First-principles data

Calculations on Li$_{2}$Mn$_{3}$CrO$_{8}$ (#12) with r2SCAN+U yield a distance between the nearest manganese and oxygen atoms of 1.90 Å, a distance between the nearest lithium and oxygen atoms of 1.94 Å and a distance between the nearest chromium and oxygen atoms of 1.98 Å.

With r2SCAN+rVV10, we obtain for (H$_{3}$O)F (#62) a distance between the nearest oxygen and hydrogen atoms of 1.03 Å and a distance between the nearest hydrogen and fluorine atoms of 1.42 Å.

With r²SCAN, we obtain for MgIr$_{3}$Al$_{2}$ (#123) a distance between the nearest iridium and aluminum atoms of 2.55 Å and a distance between the nearest magnesium and iridium atoms of 2.68 Å.

With r²SCAN, we obtain for NbGa$_{2}$ (#141) a Ga–Ga nearest-neighbor distance of 2.60 Å and a distance between the nearest niobium and gallium atoms of 2.68 Å.